Calculated properties

compound & space group & functional & overall proportion of CBM spin polarization along one axis from r2SCAN [%] & valence-band-edge valley splitting calculated with r²SCAN [meV] \\
\hline
Hg$_7$Cd$_8$OsTe$_8$S$_8$ & P1 & r2SCAN with spin-orbit coupling & 63 & 0.000 \\